We ran DFT-PBEsol on TaVSi2Sb2 in #99 and found that its elastic constant C33 is 270.8 GPa, its elastic constant C44 is 119.7 GPa, its Poisson's ratio (Hill average) is 0.198, its longitudinal speed of sound in a polycrystal is 5.820 km/s, its transverse speed of sound in a polycrystal is 3.572 km/s and its elastic Debye temperature is 457.0 K.

We ran DFT-HSE06 on In2C3N6 in #155 and found that its elastic constant C33 is 340.6 GPa, its elastic constant C44 is 15.79 GPa, its highest zone-centre vibration of the computed cell is 2128 cm⁻¹, its Poisson's ratio (Hill average) is 0.368, its longitudinal speed of sound in a polycrystal is 6.049 km/s and its transverse speed of sound in a polycrystal is 2.761 km/s.